First-principles data

Calculations on monolayer MoSe2 on Ti(11-20) with r²SCAN+rVV10 with HSE06 band edges (remark: the sheet didn't stay whole; this method failed a lab check: a barrier's change between two contacts, against spectra) yield an electron barrier of 0.999 eV and a hole barrier of 0.806 eV. Calculations on Pm-3m KMnF3(100) on Pnma CsPbBr3(010) with r²SCAN+rVV10 with HSE06 band edges yield a valence offset (film less substrate) of -0.887 eV and a conduction offset (film less substrate) of 2.52 eV.